[SevenNet-0 (machine-learned potential)] rhombohedral Pb2Si3C3Sn2 [R3m]: volume of the unit cell (hexagonal axes) = 564.6 Å³, number of atoms in the cell = 30, volume per atom = 18.82 Å³
[PBEsol] LaYO3 [P3m1]: volume of the unit cell = 73.13 Å³, number of formula units Z = 1, volume per atom = 14.63 Å³
[r²SCAN+rVV10] rhombohedral Na3Sc3Zr2O6N2 [R-3m]: volume of the unit cell (hexagonal axes, Z = 3) = 561.6 Å³
[r²SCAN] cubic Cu3BiS4 [P-43m]: volume of the unit cell (8 atoms) = 161.8 Å³, volume per atom = 20.23 Å³
[r²SCAN] orthorhombic In2Ga2AlSb5 [C2221]: volume of the unit cell = 1258 Å³, number of formula units Z = 4
[r²SCAN] cubic Tl2Si2O5 [Fm-3]: volume of the unit cell = 2971 Å³, number of formula units Z = 16
[MACE-MPA-0 (machine-learned potential)] AlB2-type WB2 [P6/mmm]: volume of the unit cell = 26.26 Å³, number of atoms in the cell = 3
[r²SCAN+rVV10] orthorhombic RbInSiS4 [I222]: volume of the unit cell = 395.4 Å³, number of atoms in the cell = 14
[r²SCAN] hexagonal SrPtZn4 [P-6m2]: volume of the unit cell = 109.7 Å³, number of atoms in the cell = 6
[WC] rock-salt SrSe [Fm-3m]: volume of the unit cell (8 atoms) = 237.9 Å³
[PBEsol] tetragonal BaNbSb2 [I4/mmm]: volume of the unit cell = 462.5 Å³, number of formula units Z = 4
[optB88-vdW] monoclinic Ga2TeSe [Cm]: volume of the unit cell (24 atoms) = 691.1 Å³
[PET-OMat-S (machine-learned potential)] hexagonal MgSnN2 [P-6m2]: volume of the unit cell (4 atoms) = 53.30 Å³
[r²SCAN] triclinic Mn4Al11: volume of the unit cell (15 atoms) = 213.5 Å³
[EAM (force field)] cubic PtAg3 [Pm-3m]: volume of the unit cell = 63.72 Å³, number of formula units Z = 1
[SevenNet-0 (machine-learned potential)] cubic MnCr2O4 [F-43m]: volume of the unit cell = 635.4 Å³, number of atoms in the cell = 56